{"compound": "Mg6Ga12Sn", "space_group": "R-3, rhombohedral", "method": "r2SCAN", "conventional cell volume (hexagonal axes, Z = 3) [Å³]": 1127}
{"compound": "TaRu", "space_group": "Cmmm, orthorhombic", "method": "LDA", "conventional cell volume [Å³]": 121.2, "number of formula units Z": 4}
{"compound": "CsRbSbF5", "space_group": "Amm2, orthorhombic", "method": "r2SCAN", "conventional cell volume [Å³]": 646.7, "number of formula units Z": 4}
{"compound": "Cs2MnI6", "space_group": "Fm-3m, cubic", "method": "r2SCAN", "conventional cell volume [Å³]": 1529, "number of formula units Z": 4}